Task: estimate the vdW-DF-cx result for IrAlO$_{4}$ (I4$_{1}$md) (P = 10 GPa).
Answer: cell volume per atom 9.5 A^3/atom